Simulation summary

* NiPdSi₂ in P2₁/m: phonons alone in PBEsol, at 300 K electronic mean free path ℓ at T = 300 K 9.5 nm